DFT results

| Formula | Space group | System | Theory | Result | expt. |
|---|---|---|---|---|---|
| intermetallic RbHg2 (011) | No. 74 | Rb termination above Hg | r2SCAN meta-GGA | outer atoms move out from slab middle (Rb) 0.13 Å | - |
| Mg6As3P | Ia-3 | - | r2SCAN meta-GGA | formation energy -0.80 eV per atom | - |
| CuAl2-type Zr2Ni | - | - | r2SCAN meta-GGA | density 7.29 g/cm³; energy above competing phases -1 meV/atom; cohesive energy 5.65 eV/atom; states at Fermi level 0.945 per eV per atom | density 7.234 g/cm³ (single crystal, 293 K) |
| BaMgPF | No. 129 | - | rev-vdW-DF2 | bulk modulus 50 GPa | - |